When Nb5B12 (R-3m) (without spin polarization) is calculated with DFT-r2SCAN, the E_form is -0.72 eV per atom.
When NaCa2N (P6_3/mmc) is calculated with DFT-r2SCAN, the E_form is -0.66 eV per atom.
When Zn3Al (Pm-3m) is calculated with DFT-r2SCAN, the E_form is 0.04 eV per atom.
We ran SevenNet-l3i5 (machine-learned potential) on Sn3Pb3Si2 (P3m1) and found that its E_form is 0.28 eV per atom.
In the lab, AlP (F-43m) shows a formation enthalpy of -166.5 kJ/mol (single crystal, 298 K). When aluminum phosphide (Cmc2_1) is calculated with DFT-HSE06, the E_form is -0.69 eV per atom.
We ran r²SCAN+rVV10 on potassium hexachloroniobate(V) (R-3) and found that its E_form is -1.77 eV per atom.
When BaThTe4 (C2/m) is calculated with r²SCAN+rVV10, the E_form is -1.48 eV per atom.
We ran r²SCAN+rVV10 on thorium nitride iodide (R-3m) and found that its E_form is -1.96 eV per atom.
In experiments on YbS (Fm-3m), the formation enthalpy is -2.12 eV/atom (298 K). We ran DFT-r2SCAN on rocksalt ytterbium monosulfide and found that its E_form is -2.46 eV per atom.
We ran DFT-r2SCAN on NiCuSn2 (P-3m1) and found that its E_form is -0.11 eV per atom.
We ran DFT-r2SCAN on beta-cadmium orthotellurate and found that its E_form is -1.31 eV per atom.
When antimony selenobromide (Pnma) is calculated with r²SCAN+D4, the E_form is -0.49 eV per atom.